With r2SCAN+U, we obtain for monoclinic Fe2MnO4 (space group No. 8) a total spin moment of 5.00 μB per formula unit. Calculations on rhombohedral VLiH3 (space group No. 167) with DFT (r2SCAN) yield a net magnetic moment of 0.00 μB/formula unit.